compound, space group, theory, unit cell volume (24 atoms) [Å³]
Sr2BeSi2O7, P-42_1m, r2SCAN meta-GGA, 300.2